First-principles data

crystal, symmetry, system, experiment, theory, remark, result
double perovskite Sr2YTaO6, -, substitutional titanium on the tantalum site (Ti_Ta), -, r2SCAN with HSE06 band edges, further charges may be stable, "zero-phonon transition energy for electron capture by the q = 0 defect 4.23 eV; lattice reorganization energy λ (e⁻ capture, initial q = 0) 1.25 eV; mean phonon energy ħω for electron capture at q = 0 55 meV; lower bound on the Huang–Rhys factor S for electron capture in charge state 0 22.5; classical barrier height Eb for radiationless electron capture at defect charge 0 1.77 eV; emission maximum assuming radiative electron capture by a center of charge 0 2.98 eV"
Cd3BeSe4, "P-43m, no. 215", mobile electrons, -, r2SCAN + SOC, -, Seebeck coefficient at 300 K and a carrier concentration of 1e+18 cm⁻³ -246 uV/K; Seebeck coefficient at 300 K and a carrier concentration of 1e+19 cm⁻³ -90 uV/K; Seebeck coefficient at 300 K and a carrier concentration of 1e+20 cm⁻³ -24 uV/K
wurtzite-stannite Cu2HgSiS4, -, at T = 300 K, -, r2SCAN, -, cubic anharmonic force as a percentage of the harmonic force at classical thermal displacements 21; % of heat-carrying phonon scattering from 4ph processes 23; percentage contribution of tunneling to thermal conductivity 9
CsTbCdTe3, "Cmcm, no. 63", -, -, r2SCAN+rVV10, -, electron effective mass along a 0.23 m0; electron effective mass along the c axis 1.4 m0; electron mass parallel to the b-axis 2.5 m0
La3Zn2, "P4/mmm, no. 123", -, -, r2SCAN, -, free-carrier plasma frequency 3.34 eV; root-mean-square Fermi velocity 3.64 ×10⁵ m/s; figure of merit ρ0λ 18.5 ×10⁻¹⁶ Ω m²; min. plasma freq. 1.61 eV; max. plasma freq. 3.93 eV; figure of merit ρλ along the optimal transport axis 13.6 ×10⁻¹⁶ Ω m²
CaS, "P63/mmc, no. 194", -, -, PBEsol on HSE06 bands + SOC, -, electron mobility averaged over all directions at 300 K 51.35 cm2/V·s; basal-plane electron mobility at 300 K 56.46 cm2/V·s; c-axis electron mobility at 300 K 41.14 cm2/V·s; electron mobility parallel to the applied stress at 300 K 56.46 cm2/V·s; mean electron mobility transverse to the applied stress at 300 K 48.80 cm2/V·s
TlHoSe2, "R-3m, no. 166", -, TlHoSe2 (monoclinic): density = 7.4 g/cm³ (X-ray), r2SCAN+rVV10, -, shear modulus G 27.8 GPa; E 69.6 GPa; Poisson's ratio (μ) 0.25; density ρ 7.78 g/cm3; bulk modulus under hydrostatic loading 47.2 GPa; A^U 0.79
Ba2Cu2TeSF2, "P4mm, no. 99", -, -, HSE06, -, high-frequency dielectric constant 5.15; refractive index (RI) 2.27; birefringence 0.342; sub-bandgap reflectance 0.151; electronic polarizability volume 23.3 Å³ per formula unit
LiBaBi, "P63/mmc, no. 194", -, -, SCAN0, -, calculated VBM–CBM gap 1.8 eV
Pu2MnH6, Fm-3m, -, -, r2SCAN, -, magnetization M 1.2 Bohr magnetons per atom
TiO(SO4), "C2/c, no. 15", -, -, HSE06, -, calculated Eg^dir 4.31 eV; calculated band gap with SOC 4.31 eV
LiSbTe3O12, P2, -, -, r2SCAN, -, avg. Bader vol. (Li) 3.1 Å³; avg. Bader vol. (Sb) 9.1 Å³; avg. Bader vol. (Te) 8.7 Å³; avg. Bader vol. (O) 14.3 Å³
BaSn2S3, "P21/m, no. 11", -, -, HSE06 + SOC, -, intrinsic S at T = 900 K (DOS scattering model) 154 uV/K
Mg2BrCl3, R-3m, "interstitial Cl, in the growth that favours it most", -, r2SCAN+rVV10 with HSE06 band edges, -, "E_f(q = 0, EF = E_VBM) 3.86 eV; E_f(q = -1, EF = E_VBM) 6.37 eV"
CaY12Ni6, "Im-3, no. 204", -, -, r2SCAN, -, Ni NQR frequency ν_NQR (highest line) 14.4 MHz
Sr2Cu4Ge3Sb, "P-4m2, no. 115", -, -, r2SCAN, -, bulk modulus K 76 GPa
InNbB2O6, Pmn21, electrons, -, HSE06 + SOC, -, Seebeck coefficient at 900 K and a carrier concentration of 1e+18 cm⁻³ -685 uV/K; Seebeck coefficient at 900 K and a carrier concentration of 1e+19 cm⁻³ -488 uV/K; Seebeck coefficient at 900 K and a carrier concentration of 1e+20 cm⁻³ -299 uV/K; Seebeck coefficient at 900 K and a carrier concentration of 1e+21 cm⁻³ -149 uV/K
amorphous Cu70Zr18Si12 alloy, -, -, -, r2SCAN, a learned potential made the glass; this method failed its lab check, total thermal conductivity λ at T = 600 K 9.78 W/(m·K)
LiOsIr2, "Imm2, no. 44", -, -, r2SCAN, -, bulk modulus K 265 GPa
ordered MnI2.5Br0.5, "Pm, no. 6", -, -, r2SCAN+U+rVV10, -, calculated VBM–CBM gap 0.0 eV
Ni12ZnSb3, "P4/mmm, no. 123", -, -, r2SCAN, -, bulk modulus K 188 GPa
Mg6Se5S, "C2/m, no. 12", -, -, r2SCAN, -, formation energy -1.5 eV/atom
NaVBr4, "P-1, no. 2", -, -, r2SCAN+U+rVV10 shifted to the HSE06 gap, -, calculated optical absorption onset relative to Eg 0.17 eV; photon energy hν at the 10 per micron onset of direct absorption 2.90 eV; absorption coefficient at 589 nm from direct transitions 0.00 per μm; limiting efficiency of a 0.5-micrometre-thick solar cell based on the direct absorption spectrum 10.0 %
Li2CdMnF6, "R3, no. 146", -, -, r2SCAN+U, -, electron effective mass for density of states calculations 0.36 m0; 300 K effective density of conduction-band states NC 5.3e+18 cm⁻³; gap to the next-higher conduction band in the same spin channel 4.25 eV; ΔE from CBM to opposite-spin CBM 0.28 eV; mh* 20 m0; mdh* 22 m0